Mg₁₇GaAl₁₁ (#8) was studied in PET-MAD, by thermodynamic integration, where its melting temperature from a universal interatomic potential equals 594 K, its latent heat of fusion (universal MLIP) equals 171 kJ/mol and its solid-to-liquid volume change predicted by a foundation-model potential equals 3.1 %. Zr₂Ti₂GaC₃ (#194) was studied in PET-MAD, by thermodynamic integration, where its melting temperature from a universal interatomic potential equals 2573 K, its latent heat of fusion (universal MLIP) equals 360.0 kJ/mol and its solid-to-liquid volume change predicted by a foundation-model potential equals 5.8 %. Within PET-MAD, by thermodynamic integration, Sr₂ScGe (#139) is found to have a melting temperature from a universal interatomic potential of 1073 K, a latent heat of fusion (universal MLIP) of 42.4 kJ/mol and a solid-to-liquid volume change predicted by a foundation-model potential of 4.7 %. ZrMoGe (Pnma) was studied in PET-MAD, by thermodynamic integration, where its melting temperature from a universal interatomic potential equals 2237 K, its latent heat of fusion (universal MLIP) equals 138.6 kJ/mol and its solid-to-liquid volume change predicted by a foundation-model potential equals 7.2 %.